Computed values

Calculations on Ba2Si2Te [I-42d] with r2SCAN+rVV10 yield a cell volume V of 1565 Å³ and a number of formula units Z of 8.